Computed values

With hybrid DFT (HSE06), we obtain for ordered Hg0.25Cd0.75S in No. 31 a theoretical band gap of 1.75 eV. Calculations on CCe6O5 in No. 12 with hybrid DFT (HSE06) yield a theoretical band gap of 0.00 eV. With TM, we obtain for Ge2IrPtSi2 in No. 166 (-1.2% biaxial strain in the (0001) plane) a theoretical band gap of 0.00 eV. With hybrid DFT (HSE06), we obtain for ZrW5N6 in P-3m1 a theoretical band gap of 0.00 eV. Calculations on Zn2SeTe in P-4m2 with HSE03 yield a theoretical band gap of 1.77 eV. As measured, ZnSe0.5Te0.5 (alloy, F-43m) has a band gap of 2.12 eV. Calculations on GaMnSi in No. 139 (-1% biaxial strain in the (001) plane) with HISS yield a theoretical band gap of 0.00 eV. Calculations on Cu2O5Se in No. 12 with hybrid DFT (HSE06) yield a theoretical band gap of 3.32 eV. Calculations on AgHg2ScSe4 in No. 121 with DFT (r2SCAN) yield a theoretical band gap of 0.92 eV. Calculations on KPuS3Zn in No. 63 with hybrid DFT (HSE06) yield a theoretical band gap of 2.23 eV. Calculations on Au2Si in Fm-3m with AM05 yield a theoretical band gap of 0.00 eV. With r2SCANh, we obtain for Pb3SnTe4 in No. 65 a theoretical band gap of 0.93 eV. With hybrid DFT (HSE06), we obtain for C8H4Cu3N7 in No. 15 a theoretical band gap of 3.07 eV. With optPBE-vdW, we obtain for CuGaMo2 in No. 47 a theoretical band gap of 0.00 eV. With hybrid DFT (HSE06), we obtain for Li2Ca3Zn2P4 in P-3m1 a theoretical band gap of 1.54 eV. With r2SCAN+rVV10, we obtain for KPtGa in P4/nmm a theoretical band gap of 0.00 eV. With DFT (r2SCAN), we obtain for Al2AuZr in No. 123 a theoretical band gap of 0.00 eV. With hybrid DFT (HSE06), we obtain for In2AlPS3 in Cm a theoretical band gap of 1.84 eV. With hybrid DFT (HSE06), we obtain for CdGeN2 in No. 33 a theoretical band gap of 2.26 eV. Calculations on K3SeTaTe3 in No. 160 (+0.8% uniaxial strain along [1-100]) with AM05 yield a theoretical band gap of 1.37 eV. With hybrid DFT (HSE06), we obtain for Au3Cu3Pt2 in No. 71 a theoretical band gap of 0.00 eV. Calculations on Li2ZnMnCl6 in R3 with hybrid DFT (HSE06) yield a theoretical band gap of 4.95 eV. With DFT (r2SCAN), we obtain for Y3MnCo3 in C2/m a theoretical band gap of 0.00 eV. Calculations on ErK2PrSe4 in No. 10 with hybrid DFT (HSE06) (remark: 4f levels left out) yield a theoretical band gap of 2.62 eV. With QSGW, we obtain for B1 NY (-0.8% biaxial strain in the (110) plane) a theoretical band gap of 1.31 eV. In the lab, unstrained NY (Fm-3m) shows a band gap of 1.5 eV. With hybrid DFT (HSE06), we obtain for Sb2SiO5 in C2/c a theoretical band gap of 4.60 eV. Calculations on LaPdSi2 in No. 63 with HSE12+SOC yield a theoretical band gap of 0.00 eV. Calculations on Mg3Pd5 in No. 55 with DFT (r2SCAN) yield a theoretical band gap of 0.00 eV. With DFT (PBEsol), we obtain for Hg2MgSe2Te in No. 71 a theoretical band gap of 0.00 eV. With TASK, we obtain for NiPt2Si3Zr3 in No. 44 (on the lattice of Ti3Pt2NiSi3) a theoretical band gap of 1.24 eV. With DFT (r2SCAN), we obtain for La2MnN2 in No. 139 a theoretical band gap of 0.00 eV. With DD-r2SCANH, we obtain for O6PbSn2Sr in No. 121 a theoretical band gap of 3.63 eV. With DFT (r2SCAN), we obtain for In2Pt3Sn2 in No. 12 a theoretical band gap of 0.00 eV.